First-principles data

trigonal AlHfMg (P3) | r2SCAN (remark: the magnetic order is undecided) | net magnetic moment μ 0.0 μ_B/atom
cubic ordered VCoSi$_{0.25}$Ge$_{0.75}$ (P$\bar{4}$3m), at 16 gigapascals | r2SCAN | lowest q = 0 optical phonon frequency ν$_{opt}$ (minus sign if imaginary) 167.8 cm-1